DFT results

[HSE06 hybrid DFT] Lu1.5Y0.5O3 [Ia-3, #206], random alloy: computed SOC-corrected band gap = 5.21 eV, computed bowing constant of the band gap = 0.13 eV, E_g bowing b including spin-orbit effects = 0.33 eV
[r²SCAN+rVV10] CuHg2AlSe4 [I-4]: formation energy relative to the convex hull = 7 meV atom⁻¹, crystal binding energy relative to isolated atoms = 3.01 eV/atom, calculated density = 6.75 g/cm^3, E_form (SOC) = -0.493 eV/atom
[r²SCAN+rVV10] C4H10NO5P [P-1, #2]: electron density-of-states effective mass = 14 m0, effective density of states in the conduction band at room temperature = 1.4e+21 cm⁻³, energy separation to the next conduction band = 0.01 eV, hole mass = 26 m0, m*_DOS,h = 18 m0, effective density of states at the valence band edge at room temperature = 1.9e+21 cm⁻³
[r2SCAN meta-GGA] Li6GeO4Br2 [F-43m]: r²SCAN bandgap excluding SOC = 4.99 eV
[r²SCAN+U+rVV10] VNaCl4 [C2/c, #15]: single-crystal elastic constant C44 = 8.0 GPa, single-crystal elastic constant C55 = 12.0 GPa, single-crystal elastic constant C66 = 10.6 GPa, single-crystal elastic constant C15 = -8.4 GPa, single-crystal elastic constant C25 = -5.2 GPa, single-crystal elastic constant C35 = -15.5 GPa
[r²SCAN with HSE06 band edges] YAlF6 [Fm-3m], F vacancy: zero-phonon transition energy for hole capture by the q = 0 defect = 7.08 eV, lattice reorganization energy λ (h⁺ capture, initial q = 0) = 2.08 eV, ⟨ħω⟩ (h⁺ capture, initial q = 0) = 56 meV, lower-bound estimate of the Huang–Rhys parameter S for hole trapping in charge state 0 = 37.2, classical energy barrier for hole capture by multiphonon emission at charge 0 = 3.00 eV, peak emission energy E_em for hole capture at charge 0 (if radiative) = 5.00 eV
[HSE06 hybrid DFT] film of tetragonal CdGeAs2(110) on tetragonal AgGaSe2(110) (remark: not checked against measurements): VBO (CdGeAs2 − AgGaSe2) = 0.65 eV, CBO (CdGeAs2 − AgGaSe2) = -0.29 eV
[r2SCAN meta-GGA] Ni5Fe3 [P4/mmm, #123]: computed band gap E_g = 0.0 eV
[r2SCAN meta-GGA] Au2PdMg3Y3 [P-62m, #189]: ε_1 at 633 nm = -7.8, ε_2 at 633 nm = 19
[r2SCAN meta-GGA] ScSe [P-6m2]: optical reflectivity R at 450 nm = 27 %, optical reflectivity R at 550 nm = 32 %, optical reflectivity R at 633 nm = 33 %, optical reflectivity R at 650 nm = 34 %
[r2SCAN meta-GGA] Pd29Se4 [P-42m, #111]: atomic volume = 17 Å³ per atom
[r²SCAN+rVV10] Na2SiO2(OH)2·5H2O [P2_1, #4]: single-crystal elastic constant C11 = 59.2 GPa, single-crystal elastic constant C12 = 26.3 GPa, single-crystal elastic constant C13 = 25.4 GPa, single-crystal elastic constant C22 = 67.1 GPa, single-crystal elastic constant C23 = 26.2 GPa, single-crystal elastic constant C33 = 60.4 GPa